DFT results

With r2SCAN linear response, we obtain for Ba2VO4 (I4/mmm) (transition: Néel) a Weiss constant θ from linear-response Jij of -198 K, a spin-wave bandwidth (linear response) of 121 meV and a linear-response magnon speed of 52.3 km s⁻¹.